Q: What does r²SCAN give for trinickel silicide (Pm-3m)?
A: The volume of the conventional unit cell (4 atoms) is 41.58 Å³.

Q: What does PBEsol give for C15 ZrZn2 (Fd-3m)?
A: The cell volume V is 385.0 Å³, the number of atoms in the cell is 24 and the volume per atom is 16.04 Å³.

Task: estimate the PET-OMat-S (machine-learned potential) result for lanthanum yttrium aluminum oxide (LaYAl2O6) (I-42m).
Answer: unit cell volume 214.8 Å³, number of formula units Z 2 and volume per atom 10.74 Å³

Q: What does PBE give for tin germanide (SnGe) (P63mc)?
A: The unit cell volume is 119.9 Å³, the number of formula units Z is 2 and the volume per atom is 29.98 Å³.